FeRh₂Al₈ in Immm, No. 71, (001)-oriented surface, film 5.3 angstroms in thickness; r²SCAN (remark: not the ground state); mean distance to the nearest neighbour: 2.489 Å; distance between the film's outermost nuclei: 3.978 Å; shortest distance between two atoms: 2.420 Å
GaAl₄As₂Sb₃ in Cm, No. 8; DD-RSH-CAM; theoretical widest gap near the Fermi level: 1.384 eV; theoretical gap between filled and empty levels: 1.384 eV
KBaFeO3 in Cmce, (021) surface, ending in BaFeO2 over K, from the bulk band edges; HSE; surface electron affinity: -0.15 eV
Cu3InTe4 in P-4m2; r2SCAN+rVV10; bulk modulus: 58 GPa
ScInIrO₆ in P3̄1c, No. 163; r²SCAN; rms displacement at 298 K (Sc, c): 0.090 Å; rms displacement at 298 K (Sc, perpendicular to c): 0.064 Å; rms displacement at 298 K (In, c): 0.066 Å; rms displacement at 298 K (In, perpendicular to c): 0.067 Å; rms displacement at 298 K (Ir, c): 0.061 Å; rms displacement at 298 K (Ir, perpendicular to c): 0.052 Å
BeS in P63mc; r²SCAN; powder d: 1.69 pm/V; largest d with pump and harmonic polarised alike: 3.24 pm/V; Miller ratio: 0.027 pm/V
La₆Ir₂C in P2₁/c, No. 14; r²SCAN; states at Fermi level with spin-orbit coupling: 0.90 per eV per atom; cohesive energy with spin-orbit coupling: 5.33 eV/atom
RbBiCr₄O₁₄ in P2₁/c, No. 14, bismuth-site lead; r2SCAN with HSE06 band edges; transition level above valence band (+1/-1): 1.31 eV; transition level below conduction band (+1/-1): 2.11 eV
NaTa₃N₅ in Cmcm, No. 63, holes in the valence band; r2SCAN + spin-orbit coupling (remark: The undoped crystal's own electrons and holes change the coefficient by 10 μV/K or more up to 10²¹ per cm³ at 300 K, up to 10²¹ at 600 K and up to 10²¹ at 900 K, and the second set's often at heavier doping and lower temperature too. Those values hang on the overlap, and on giving electrons and holes the same relaxation time. r2SCAN can close a real gap. HSE06 gives these bands no gap); Seebeck coefficient at 600 K (doping 1e+18 per cm³): 9 μV/K; Seebeck coefficient at 600 K (doping 1e+19 per cm³): 9 μV/K; Seebeck coefficient at 600 K (doping 1e+20 per cm³): 8 μV/K; Seebeck coefficient at 600 K (doping 1e+21 per cm³): 2 μV/K
AgTcF₆ in R3̄, No. 148; HSE; theoretical least direct gap: 0.91 eV
Fe₆Ga₂C in P4/mmm, No. 123; PBEsol+SOC; net magnetic moment: 1.15 μB per atom
Gd₂O₃ in R3̄c, No. 167; r2SCAN shifted to the HSE06 gap; refractive index at long wavelengths: 1.99; electronic permittivity: 3.94; refractive index at 589 nm: 2.02; birefringence at long wavelengths: 0.042; birefringence at 589 nm: 0.044; Abbe number: 40 [expt.: Gd2O3 (Ia-3): refractive index = 1.96 (single crystal, median index); Gd2O3 (phase not stated): electronic permittivity = 4.4 (from n squared)]
stibnite Sb2S3 in Pnma, O on S's site, site 4c at 0.2 0.25 0.31; r2SCAN+rVV10 with HSE06 band edges; emission width at 300 K (hole capture at charge -2): 0.41 eV
Ba₂NiRhO₆ in Fm3̄m, No. 225; r2SCAN+U; energy above hull: 19 meV/atom; density: 6.84 g/cm³
CaPtGe in Pnma; r²SCAN; plasma frequency: 4.04 eV; rms Fermi velocity: 5.54 ×10⁵ m/s; resistivity times mean free path: 17.9 ×10⁻¹⁶ Ω m²; lowest plasma frequency: 3.30 eV; highest plasma frequency: 4.73 eV; resistivity times mean free path along best axis: 13.7 ×10⁻¹⁶ Ω m²
Y₈Co in P6̄2m, No. 189; r²SCAN; states at the Fermi level per eV per atom of its element (Y 4d): 0.62; states at the Fermi level per eV per atom of its element (Co 3d): 0.33
GaPSSe₃ in P1, No. 1; r²SCAN; theoretical band gap: 1.96 eV
Ba₆PtRu₂O₁₂Cl₂ in P3̄m1, No. 164, (0001)-oriented surface, outermost layer Cl, subsurface Ba; r²SCAN; tensile surface stress averaged over directions: 0.4 N/m
Nb2AlC MAX phase in P63/mmc, Mg substituting for Al, 25% Mg; r²SCAN; density of states within about 0.4 eV of the Fermi level: 0.408 states/eV per atom
SrMgGaAl₂ in Imm2, No. 44; r²SCAN; permittivity at 633 nm (ε1): 2.1; permittivity at 633 nm (ε2): 29
PtSe₂ in Pa3̄, No. 205; GGA-PBEsol; formation energy: -0.24 eV per atom
Ag₂GeAsSe₄ in P1, No. 1; r²SCAN; band centre from the Fermi level (filled shells, As 4s): -10.71 eV; electrons per atom (filled shells, As 4p): 2.8; electrons per atom (filled shells, Se 4p): 4.5; band centre from the Fermi level (filled shells, Se 4p): -3.15 eV
V₅MoSb₂ in P4̄m2, No. 115; r²SCAN (remark: metallic, and in good metals electrons carry most of the heat); bulk over shear modulus: 1.99; longitudinal sound speed: 6.32 km/s; transverse sound speed: 3.47 km/s; mean sound speed: 3.87 km/s; Debye temperature: 467 K; minimum lattice thermal conductivity: 1.2 W/(m K)
FePS in P2₁/c, No. 14, sulfur-site bromine; r2SCAN with HSE06 band edges; emission width at 300 K (hole capture at charge 0): 0.24 eV
AsTeS₃ in P2₁/c, No. 14, (011)-oriented surface, outermost layer S, subsurface Te; r2SCAN+rVV10; work function: 5.26 eV
Hf2MnCo2Al5 in P4/mbm; r²SCAN; sizes of spin moments (with spin-orbit coupling, Mn): 3.63 μB
hexagonal Ga₂S₃, sulfur-site nitrogen, site at 0.0 0.35 0.87, multiplicity 6, Wyckoff letter a; r2SCAN with HSE06 band edges (remark: further charges may be stable); unpaired electrons (charge 0): 1; unpaired electrons (charge -1): 0.00
Ta₃Ru₄Cu in Pmmm, No. 47; r²SCAN; longest distance from Cu to its first shell of neighbours: 3.229 Å
Nd₂Pt₂O₇ in Fd3̄m, No. 227, holes in the valence band; HSE; Seebeck coefficient at 300 K (doping 1e+18 per cm³): 705 μV/K; Seebeck coefficient at 300 K (doping 1e+19 per cm³): 507 μV/K; Seebeck coefficient at 300 K (doping 1e+20 per cm³): 310 μV/K; Seebeck coefficient at 300 K (doping 1e+21 per cm³): 126 μV/K
TiSnSb in Fddd, No. 70; GGA-PBEsol; net magnetic moment: 0.00 μB per atom
TiMnCoGe in F4̄3m, No. 216; r²SCAN; bulk over shear modulus: 1.66; longitudinal sound speed: 7.02 km/s; transverse sound speed: 4.06 km/s; mean sound speed: 4.50 km/s; Debye temperature: 586 K; minimum lattice thermal conductivity: 1.6 W/(m K)
Tb₅NiPb₃ in P6₃/mcm, No. 193; r²SCAN; interband ε2 (3 eV): 11; interband ε2 (5 eV): 10